Pt4ZrS5Se5 (P3m1) by r2SCAN+D3(BJ) → atomic volume 20.7 Å3/atom
Ga7As6Sb (I-4m2) by PET-MAD-S 1.6+D3(BJ) (machine-learned potential) → atomic volume 23.3 Å3/atom